DFT results

ilmenite magnesium metastannate, (10-14) surface plane, outermost layer half a plane of O, subsurface 2 O and MgSn, from the bulk band edges / HSE06 / CBM depth below vacuum: 4.17 eV
Cd<sub>2</sub>Sn<sub>2</sub>SbP<sub>3</sub> [C2, #5], (20-1) surface plane, outermost layer half a plane of P, subsurface Sn, from the bulk band edges / r2SCAN+rVV10 / CBM depth below vacuum: 4.40 eV
calcium gallium phosphide Ca<sub>3</sub>Ga<sub>2</sub>P<sub>4</sub> [C2/c, #15], (100) surface plane, outermost layer half a plane of Ca, subsurface P, from the bulk band edges / r2SCAN / CBM depth below vacuum: 1.03 eV
Cd<sub>5</sub>S<sub>2</sub>Se<sub>3</sub> [I-4m2, #119], (100) surface plane, 8.5 Å film / PBEsol / CBM depth below vacuum: 4.35 eV
InTa3O9 [P21/m], (10-2) surface, ending in 2 O over 2 O and O, from the bulk band edges / HSE06 / CBM depth below vacuum: 4.11 eV
AgGaTeS [I2<sub>1</sub>2<sub>1</sub>2<sub>1</sub>, #24], (110) surface plane, outermost layer AgGaTe<sub>2</sub>, subsurface S, from the bulk band edges / HSE06 / CBM depth below vacuum: 4.24 eV
CsOH·3H<sub>2</sub>O [P2<sub>1</sub>/c, #14], (100) surface plane, outermost layer half a plane of H, subsurface half a plane of O, half a plane of H and 2 H, from the bulk band edges / HSE06 / CBM depth below vacuum: 1.10 eV
lithium aluminum hexahydride (Li<sub>3</sub>AlH<sub>6</sub>) [R-3, #148], (01-12) surface plane, outermost layer LiH<sub>2</sub>, subsurface Li, from the bulk band edges / r2SCAN / CBM depth below vacuum: 0.89 eV